Computed values

| Compound | Symmetry | System | Method | Remark | E_form [eV] |
|---|---|---|---|---|---|
| LaHf2Ir2 | I4/mmm | neutral Ir vacancy, 25-atom cell, from the pure elements | r2SCAN+SOC | doubtful: it includes the strain energy of another functional's geometry | 4.4 |
| ScSeS | P-1 | neutral scandium vacancy defect, 36 atoms per supercell, pure elements as reference | hybrid DFT (HSE06) | doubtful: it includes the strain energy of another functional's geometry | 8.4 |
| Ga8InAg6 | R-3 | neutral gallium antisite on the silver site, 30 atoms per supercell, pure elements as reference | DFT (r2SCAN) | doubtful | 0.3 |
| BiIn7Au4 | P-43m | neutral gold self-interstitial, 24 atoms per supercell, pure elements as reference | MACE-MPA-0 (machine-learned potential) | - | 0.5 |
| In3PtTi12 | P4/mmm | neutral titanium vacancy defect (site 2 of 5), 32 atoms per supercell, pure elements as reference | DFT (PBEsol) | - | 1.9 |
| Ba3NaSbO6 | R-3c | neutral barium vacancy defect, 44 atoms per supercell, pure elements as reference | DFT (PBEsol) | - | 8.4 |
| Al3GaSb4 | Pmm2 | neutral aluminum vacancy defect (site 1 of 2), 32 atoms per supercell, pure elements as reference | DFT (PBEsol) | doubtful | 2.6 |
| Al3PtY3Si2 | P-62m | neutral yttrium antisite on the aluminum site, 27 atoms per supercell, pure elements as reference | DFT (PBEsol) | - | 1.4 |